Calculated properties

Task: estimate the HSE result for Th(HPO3)2 (P-3m1).
Answer: computed least direct gap 6.99 eV, computed band gap with spin-orbit coupling 6.99 eV and computed least direct gap with spin-orbit coupling 6.99 eV

Q: What does HSE give for Ga4GeSb2Te (I-42m)?
A: The computed least direct gap is 0.79 eV, the density is 5.39 g/cm³ and the energy above competing phases is 6 meV/atom.